Calculated properties

1. CsInGa2I8 (R-3): r2SCAN+rVV10 magnitude of the In quadrupole coupling constant 6.70 MHz, position of the highest-frequency peak in the indium NQR spectrum 1.12 MHz, EFG tensor eigenvalue Vzz for Ga -1.02 ×10²¹ V/m², EFG asymmetry parameter η at the Ga site 0.00, magnitude of the Ga quadrupole coupling constant 4.20 MHz, position of the highest-frequency peak in the gallium NQR spectrum 2.10 MHz
2. cubic ordered AlSb0.75As0.25 (P-43m, No. 215): r2SCAN+rVV10 magnitude of the Sb quadrupole coupling constant 44.1 MHz, position of the highest-frequency peak in the antimony NQR spectrum 13.2 MHz, EFG tensor eigenvalue Vzz for As 0.00 ×10²¹ V/m²
3. rhombohedral La2Mg2Al15 (R-3m, No. 166): DFT-r2SCAN magnitude of the Mg quadrupole coupling constant 0.296 MHz, position of the highest-frequency peak in the magnesium NQR spectrum 0.089 MHz
4. tetragonal ErV2Ga4 (I4/mmm, No. 139): DFT-r2SCAN magnitude of the Ga quadrupole coupling constant 25.2 MHz, position of the highest-frequency peak in the gallium NQR spectrum 12.6 MHz
5. ZnB2O4 (C2/c): DFT-r2SCAN magnitude of the B quadrupole coupling constant 0.507 MHz, position of the highest-frequency peak in the boron NQR spectrum 0.276 MHz
6. TlAg2CoF8 (P2/m): r2SCAN+U magnitude of the Co quadrupole coupling constant 120 MHz, position of the highest-frequency peak in the cobalt NQR spectrum 25.8 MHz
7. triclinic LiMnH4P4O14 (P-1, No. 2): r2SCAN+U+rVV10 magnitude of the Mn quadrupole coupling constant 17.2 MHz, position of the highest-frequency peak in the manganese NQR spectrum 4.92 MHz
8. tetragonal Ca2Rh4InGe3 (P-4m2, No. 115): DFT-r2SCAN magnitude of the In quadrupole coupling constant 111 MHz, position of the highest-frequency peak in the indium NQR spectrum 18.5 MHz
9. Ca2Zn6Al (P-3m1): DFT-r2SCAN magnitude of the Zn quadrupole coupling constant 5.46 MHz, position of the highest-frequency peak in the zinc NQR spectrum 1.62 MHz, EFG tensor eigenvalue Vzz for Al 0.49 ×10²¹ V/m², EFG asymmetry parameter η at the Al site 0.00, magnitude of the Al quadrupole coupling constant 1.73 MHz, position of the highest-frequency peak in the aluminum NQR spectrum 0.519 MHz
10. Na2AsI5 (Cm): r2SCAN+rVV10 magnitude of the As quadrupole coupling constant 26.7 MHz, position of the highest-frequency peak in the arsenic NQR spectrum 13.6 MHz
11. triclinic RbRuHCl6 (P-1, No. 2): r2SCAN+rVV10 magnitude of the Ru quadrupole coupling constant 171 MHz, position of the highest-frequency peak in the ruthenium NQR spectrum 46.7 MHz, EFG tensor eigenvalue Vzz for H 0.52 ×10²¹ V/m², EFG asymmetry parameter η at the H site 0.27, magnitude of the H quadrupole coupling constant 0.036 MHz, position of the highest-frequency peak in the hydrogen NQR spectrum 0.029 MHz
12. triclinic C6H4O2NBr (P-1, No. 2): r2SCAN+rVV10 magnitude of the Br quadrupole coupling constant 559 MHz, position of the highest-frequency peak in the bromine NQR spectrum 281 MHz